Calculated properties

La3WO6Cl3 (P63/m), N_O
functional: the study of a defect (r2SCAN, against HSE06's band edges)
peak energy of the acceptor's emission: 1.45 eV
defect's classical barrier to capture: 0.41 eV